{"compound": "UBaSi2O8", "space_group": "Cmcm", "method": "r2SCAN", "calculated energy band gap [eV]": 2.73}
{"compound": "RhAc2Br", "space_group": "R-3m", "method": "r2SCAN+rVV10", "number of electrons in occupied 6d states per Ac atom": 1.9, "band center ε_6d − EF of occupied Ac states [eV]": -2.40, "number of electrons in occupied 5f states per Ac atom": 0.3, "band center ε_5f − EF of occupied Ac states [eV]": -2.74, "number of electrons in occupied 4d states per Rh atom": 8.3, "band center ε_4d − EF of occupied Rh states [eV]": -2.68}
{"compound": "Lu2Mg2O5", "space_group": "P6_3/mmc", "method": "MACE-MPA-0 (machine-learned potential)", "VRH shear modulus G [GPa]": 52.15, "Hill Young's modulus EH [GPa]": 137.1, "C11 [GPa]": 214.3, "C12 [GPa]": 126.6, "C13 [GPa]": 61.87, "C33 [GPa]": 193.2}
{"compound": "pyrochlore La2Hf2O7", "space_group": "Fd-3m", "method": "r2SCAN", "ΔHf [eV/atom]": -3.87}
{"compound": "Heusler Co2FeSi(100) on top of pyrite-type PdSb2(100)", "method": "r2SCAN+rVV10", "interfacial work of separation [J m-2]": 2.72, "shortest distance across the interface [Å]": 2.51, "contact potential difference (CPD) [eV]": -0.34}
{"compound": "InZn2AgTe4", "space_group": "I-42m", "system": "Mg atom occupying an In lattice site (MgIn)", "method": "HSE06", "(-1/0) level relative to the valence band maximum [eV]": 0.05, "(-1/0) level's depth below the conduction band minimum [eV]": 1.48}
{"compound": "Zn3In8Sn3N14", "space_group": "P21", "method": "r2SCAN+rVV10", "ΔHf [eV/atom]": -0.14}
{"compound": "ScAgInSn", "space_group": "Pmmm", "method": "r2SCAN", "Bader volume averaged over Sc sites [Å^3]": 12.4, "Bader volume averaged over Ag sites [Å^3]": 22.0, "Bader volume averaged over In sites [Å^3]": 23.3, "Bader volume averaged over Sn sites [Å^3]": 27.0}
{"compound": "AlGa2P2As", "space_group": "P3m1", "system": "+1.2% (0001) biaxial strain", "method": "GFN1-xTB (tight binding)", "E_strain [meV per atom]": 2.698, "average in-plane stress (tensile positive) [GPa]": 1.620}
{"compound": "C13H9MnNO5", "space_group": "Imma", "system": "(110) surface, ending in 3 H (out of C2H3) over O, 2 C (out of 3 C), CONH, H, 3 C, C2H2 (out of C2H3) and C, from the bulk band edges", "method": "r2SCAN+rVV10", "CBM depth below vacuum [eV]": 3.25}
{"compound": "GaIn2Ni3", "space_group": "P-6m2", "method": "a learned potential, on a structure that the potential relaxed and DFT didn't", "volume after relaxation with a machine-learning interatomic potential instead of DFT [Å³ per atom]": 15.94, "ΔEf with both energy and relaxation from an ML potential instead of DFT [eV/atom]": -0.294, "ΔE_MLIP vs. competing phases (MLIP-relaxed, not DFT-relaxed) [meV per atom]": 40}
{"compound": "GaCd2AgTe4", "space_group": "I-42m", "system": "+1% (001) biaxial strain", "method": "r2SCAN", "atomic volume [Å³ per atom]": 33.2}